Calculated properties

Compound; Space group; Method; Result
Zn2Ir3Mg3B; P-62m; r2SCAN meta-GGA; "Ir 5d partial density of states at the Fermi level per eV per Ir atom 0.20; Zn 3d partial density of states at the Fermi level per eV per Zn atom 0.004; B 2p partial density of states at the Fermi level per eV per B atom 0.12"
AlVHf; Amm2; r2SCAN meta-GGA; "Hf 5d partial density of states at the Fermi level per eV per Hf atom 0.84; V 3d partial density of states at the Fermi level per eV per V atom 0.88; Al 3p partial density of states at the Fermi level per eV per Al atom 0.22"
ZnIrRh6; C2/m; r2SCAN meta-GGA; "Rh 4d partial density of states at the Fermi level per eV per Rh atom 1.07; Ir 5d partial density of states at the Fermi level per eV per Ir atom 1.12; Zn 3d partial density of states at the Fermi level per eV per Zn atom 0.024"
VInBr4; C2/m; r2SCAN+U+rVV10; "In 5s partial density of states at the Fermi level per eV per In atom 0.19; In 5p partial density of states at the Fermi level per eV per In atom 0.001; V 3d partial density of states at the Fermi level per eV per V atom 0.070; Br 4p partial density of states at the Fermi level per eV per Br atom 0.049"
Ru2MnZr; P4/mmm; r2SCAN meta-GGA; "Zr 4d partial density of states at the Fermi level per eV per Zr atom 0.23; Mn 3d partial density of states at the Fermi level per eV per Mn atom 0.26; Ru 4d partial density of states at the Fermi level per eV per Ru atom 0.51"
Al3NbHf4; P4/mmm; r2SCAN meta-GGA; "Hf 5d partial density of states at the Fermi level per eV per Hf atom 0.38; Nb 4d partial density of states at the Fermi level per eV per Nb atom 0.19; Al 3p partial density of states at the Fermi level per eV per Al atom 0.098"
AuCu5BaP2; P4/mmm; r2SCAN meta-GGA; "Ba 5d partial density of states at the Fermi level per eV per Ba atom 0.17; Cu 3d partial density of states at the Fermi level per eV per Cu atom 0.10; Au 5d partial density of states at the Fermi level per eV per Au atom 0.033; P 3p partial density of states at the Fermi level per eV per P atom 0.31"
Y2FeB; R3m; r2SCAN+rVV10; "Y 4d partial density of states at the Fermi level per eV per Y atom 0.60; Fe 3d partial density of states at the Fermi level per eV per Fe atom 0.51; B 2p partial density of states at the Fermi level per eV per B atom 0.36"
Ti2S3; P21/m; r2SCAN meta-GGA; "Ti 3d partial density of states at the Fermi level per eV per Ti atom 0.60; S 3p partial density of states at the Fermi level per eV per S atom 0.048"
Pr5Zr3Ni16As12; P-62m; r2SCAN meta-GGA; "Pr 5d partial density of states at the Fermi level per eV per Pr atom 0.27; Zr 4d partial density of states at the Fermi level per eV per Zr atom 0.66; Ni 3d partial density of states at the Fermi level per eV per Ni atom 0.66; As 4s partial density of states at the Fermi level per eV per As atom 0.011; As 4p partial density of states at the Fermi level per eV per As atom 0.28"
Ir2CoSc3; Cmmm; r2SCAN meta-GGA; "Sc 3d partial density of states at the Fermi level per eV per Sc atom 0.16; Co 3d partial density of states at the Fermi level per eV per Co atom 0.096; Ir 5d partial density of states at the Fermi level per eV per Ir atom 0.11"
MgRu2Ge; Cmcm; r2SCAN meta-GGA; "Ru 4d partial density of states at the Fermi level per eV per Ru atom 0.78; Ge 4s partial density of states at the Fermi level per eV per Ge atom 0.055; Ge 4p partial density of states at the Fermi level per eV per Ge atom 0.13"
Ca8Rh3Ag2; Cmmm; r2SCAN meta-GGA; "Ca 3d partial density of states at the Fermi level per eV per Ca atom 0.27; Rh 4d partial density of states at the Fermi level per eV per Rh atom 0.18; Ag 4d partial density of states at the Fermi level per eV per Ag atom 0.009"
rhombohedral double perovskite IrLaBa2O6; -; r2SCAN meta-GGA; "Ba 5d partial density of states at the Fermi level per eV per Ba atom 0.057; La 5d partial density of states at the Fermi level per eV per La atom 0.12; La 4f partial density of states at the Fermi level per eV per La atom 0.037; Ir 5d partial density of states at the Fermi level per eV per Ir atom 1.54; O 2p partial density of states at the Fermi level per eV per O atom 0.16"
Ti2NiP; P21/m; r2SCAN meta-GGA; "Ti 3d partial density of states at the Fermi level per eV per Ti atom 0.89; Ni 3d partial density of states at the Fermi level per eV per Ni atom 0.38; P 3p partial density of states at the Fermi level per eV per P atom 0.072"
GaIn2Mg3Ca3; P-62m; r2SCAN meta-GGA; "Ca 3d partial density of states at the Fermi level per eV per Ca atom 0.50; In 5s partial density of states at the Fermi level per eV per In atom 0.019; In 5p partial density of states at the Fermi level per eV per In atom 1.15; Ga 4s partial density of states at the Fermi level per eV per Ga atom 0.021; Ga 4p partial density of states at the Fermi level per eV per Ga atom 1.12"
BiSn5Y8; I-4; r2SCAN meta-GGA; "Y 4d partial density of states at the Fermi level per eV per Y atom 1.03; Sn 5s partial density of states at the Fermi level per eV per Sn atom 0.006; Sn 5p partial density of states at the Fermi level per eV per Sn atom 0.065; Bi 6s partial density of states at the Fermi level per eV per Bi atom 0.007; Bi 6p partial density of states at the Fermi level per eV per Bi atom 0.054"
NiCoLaP2; I-4m2; r2SCAN meta-GGA; "La 5d partial density of states at the Fermi level per eV per La atom 0.43; La 4f partial density of states at the Fermi level per eV per La atom 0.11; Co 3d partial density of states at the Fermi level per eV per Co atom 0.47; Ni 3d partial density of states at the Fermi level per eV per Ni atom 0.33; P 3p partial density of states at the Fermi level per eV per P atom 0.28"
Rh2GeAs; Pmc21; r2SCAN meta-GGA; "Rh 4d partial density of states at the Fermi level per eV per Rh atom 0.18; Ge 4s partial density of states at the Fermi level per eV per Ge atom 0.022; Ge 4p partial density of states at the Fermi level per eV per Ge atom 0.097; As 4s partial density of states at the Fermi level per eV per As atom 0.024; As 4p partial density of states at the Fermi level per eV per As atom 0.13"
In7AuBa2; P4mm; r2SCAN meta-GGA; "Ba 5d partial density of states at the Fermi level per eV per Ba atom 0.35; Au 5d partial density of states at the Fermi level per eV per Au atom 0.077; In 5s partial density of states at the Fermi level per eV per In atom 0.057; In 5p partial density of states at the Fermi level per eV per In atom 0.31"
Ir2La3Si4; C2/m; r2SCAN meta-GGA; "La 5d partial density of states at the Fermi level per eV per La atom 0.50; La 4f partial density of states at the Fermi level per eV per La atom 0.076; Ir 5d partial density of states at the Fermi level per eV per Ir atom 0.25; Si 3p partial density of states at the Fermi level per eV per Si atom 0.15"
BiPd6Ba2Sb; C2/m; r2SCAN+rVV10; "Ba 5d partial density of states at the Fermi level per eV per Ba atom 0.27; Pd 4d partial density of states at the Fermi level per eV per Pd atom 0.30; Bi 6s partial density of states at the Fermi level per eV per Bi atom 0.045; Bi 6p partial density of states at the Fermi level per eV per Bi atom 0.60; Sb 5s partial density of states at the Fermi level per eV per Sb atom 0.038; Sb 5p partial density of states at the Fermi level per eV per Sb atom 0.55"
Ni2Al5; P63/mmc; r2SCAN meta-GGA; "Ni 3d partial density of states at the Fermi level per eV per Ni atom 0.44; Al 3p partial density of states at the Fermi level per eV per Al atom 0.23"
BaAgZn2; Pmmn; r2SCAN meta-GGA; "Ba 5d partial density of states at the Fermi level per eV per Ba atom 0.98; Ag 4d partial density of states at the Fermi level per eV per Ag atom 0.041; Zn 3d partial density of states at the Fermi level per eV per Zn atom 0.007"
InRhNi2Sc4; R-3m; r2SCAN meta-GGA; "Sc 3d partial density of states at the Fermi level per eV per Sc atom 0.27; Ni 3d partial density of states at the Fermi level per eV per Ni atom 0.30; Rh 4d partial density of states at the Fermi level per eV per Rh atom 0.15; In 5s partial density of states at the Fermi level per eV per In atom 0.008; In 5p partial density of states at the Fermi level per eV per In atom 0.32"
Cu2ScLa; P4/mmm; r2SCAN meta-GGA; "La 5d partial density of states at the Fermi level per eV per La atom 1.16; La 4f partial density of states at the Fermi level per eV per La atom 0.14; Sc 3d partial density of states at the Fermi level per eV per Sc atom 0.77; Cu 3d partial density of states at the Fermi level per eV per Cu atom 0.092"
PbZr2C MAX phase; -; r2SCAN meta-GGA; "Zr 4d partial density of states at the Fermi level per eV per Zr atom 0.58; Pb 6s partial density of states at the Fermi level per eV per Pb atom 0.039; Pb 6p partial density of states at the Fermi level per eV per Pb atom 0.30; C 2p partial density of states at the Fermi level per eV per C atom 0.063"
Hf2ScP3; Pnma; r2SCAN meta-GGA; "Sc 3d partial density of states at the Fermi level per eV per Sc atom 0.49; Hf 5d partial density of states at the Fermi level per eV per Hf atom 0.60; P 3p partial density of states at the Fermi level per eV per P atom 0.11"
Hf2S3; R-3; r2SCAN meta-GGA; "Hf 5d partial density of states at the Fermi level per eV per Hf atom 0.67; S 3p partial density of states at the Fermi level per eV per S atom 0.077"
SnGa2Ba3Ge; Imm2; r2SCAN meta-GGA; Ge 4p partial density of states at the Fermi level per eV per Ge atom 0.15
AlIn2Ir2NiZr3; Amm2; r2SCAN meta-GGA; "Zr 4d partial density of states at the Fermi level per eV per Zr atom 0.43; Ni 3d partial density of states at the Fermi level per eV per Ni atom 0.31; Ir 5d partial density of states at the Fermi level per eV per Ir atom 0.46; In 5s partial density of states at the Fermi level per eV per In atom 0.016; In 5p partial density of states at the Fermi level per eV per In atom 0.31; Al 3p partial density of states at the Fermi level per eV per Al atom 0.25"
Heusler Ni2MnSb; Fm-3m; r2SCAN meta-GGA; "Ni 3d partial density of states at the Fermi level per eV per Ni atom 0.52; Mn 3d partial density of states at the Fermi level per eV per Mn atom 0.39; Sb 5s partial density of states at the Fermi level per eV per Sb atom 0.055; Sb 5p partial density of states at the Fermi level per eV per Sb atom 0.32"